DFT results

According to r2SCAN+rVV10, LaYIrO5 (space group C2/m) has a volume of 14.2 Å³/atom.